First-principles data

[r2SCAN+rVV10] AgLuTe2 (P3m1, #156): net magnetic moment per f.u. = 0.00 μB